First-principles data

| Crystal | Theory | Remark | ωTO(Γ) [cm⁻¹] |
|---|---|---|---|
| pretulite (scandium phosphate) | r2SCAN | the highest polar mode's | 1072 |